Calculated properties

compound; space group; system; method; remark; result
Ga₂LaZn; Pnma, no. 62; -; r2SCAN; -; worst-axis resistivity scaling figure of merit ρ_0 × λ 40.7 ×10⁻¹⁶ Ω m²
Ag₂CdGeSe₃Te; Cm, no. 8; +1.6% biaxial strain parallel to (010), zero out-of-plane strain; vdW-DF2; -; lowest Γ-point phonon frequency excluding acoustic modes (imaginary reported as negative) 24.52 cm-1
ordered K₁.₅Li₀.₅Se; Ibam, no. 72; -; HSE06; -; "computed lowest direct bandgap 2.97 eV; computed band gap including spin-orbit coupling 2.89 eV"
CaCdP₄Si₂; I4̄, no. 82; -; r²SCANh; -; computed bandgap 1.7 eV
Bi2Si3O9; P63/m; -; M05; -; "computed width of the largest electronic gap close to E_F 6.037 eV; computed HOMO-LUMO gap 6.037 eV"
ordered AlP₀.₈As₀.₂; I4̄m2, no. 119; uniaxial strain ∥ [100]: -3.6%; r2SCAN; -; atomic volume 21 Å³/atom
C₁₅Cr₅Sc₁₂; P6̄2m, no. 189; -; r2SCAN; -; magnetic moment 0.1 μ_B/atom
As₄Ga₂SiZn; I4̄2m, no. 121; -1% (100) biaxial strain; r2SCAN; -; lowest Γ-point phonon frequency excluding acoustic modes (imaginary reported as negative) 80.73 cm-1
Fe₈HfY₃; R3m, no. 160; -; r2SCAN; -; "volume magnetization μ_0M 0.86 T; spin polarisation at the Fermi level -57 %"
thiogallate-type Al₂CdS₄; -; -; r2SCAN; -; "frequency of the most intense IR-active phonon 423 cm-1; IR intensity of the most intense mode 892 km/mol; ΣI_IR 2922 km/mol; highest polar longitudinal optical phonon frequency 501 cm-1"
BaGeIrO₆; P312, no. 149; -; LDA; not the ground state; magnetic moment 0.1 μ_B/atom
GaN₄ScZnZr; Pc, no. 7; -; r2SCAN; -; "modulus of rigidity 52 GPa; Young modulus 140 GPa"